First-principles data

Calculations on VWTi2Si4 (space group Pmm2) with GGA-PBEsol yield a cell volume of 112.8 Å³, a number of atoms in the cell of 8 and a volume per atom of 14.10 Å³.
With GGA-PBEsol, we obtain for Al2GaInP4 (space group R3m) a cell volume (hexagonal axes) of 517.1 Å³ and a number of atoms in the cell of 24.
With HSE, we obtain for HfPt5 (space group Cmmm) a cell volume (12 atoms) of 189.4 Å³.
Calculations on Yb$_{2}$Au$_{2}$Pb (space group P4/mbm, tetragonal) with r²SCAN yield a cell volume (Z = 2) of 241.1 Å³.
Calculations on Pb2CdSnTe4 (space group R3m) with GGA-PBEsol yield a cell volume (hexagonal axes, Z = 3) of 747.3 Å³ and a volume per atom of 31.14 Å³.
With HISS, we obtain for ZnGaAsS (space group R3m, rhombohedral) a cell volume (hexagonal axes, Z = 3) of 253.5 Å³.
Calculations on PtNiSi2 (space group Pmc21) with r²SCAN yield a cell volume (Z = 2) of 107.7 Å³.
Calculations on CsCe2S4 (space group Pnma) with r2SCAN+rVV10 yield a cell volume of 808.1 Å³, a number of atoms in the cell of 28 and a volume per atom of 28.86 Å³.